DFT results

- cubic Hf<sub>2</sub>Rh<sub>6</sub>H (Fm-3m): DFT (r2SCAN) magnetic moment 0.00 μB/formula unit
- hexagonal Li<sub>6</sub>Rh<sub>2</sub>Sn (P6/mmm): DFT (r2SCAN) total spin moment 0.00 μB per formula unit
- tetragonal ZrNb<sub>2</sub>Fe<sub>3</sub>C (I4<sub>1</sub>/amd): DFT (r2SCAN) magnetic moment 5.82 μB per formula unit
- tetragonal CoPdNi (I4mm): DFT (PBEsol) total spin moment 2.88 μB/formula unit